First-principles data

At the r2SCAN with HSE06's shift level, As43Sb19Se38 glass (remark: a learned potential made the glass) shows an optical constant n at 1550 nm of 3.442.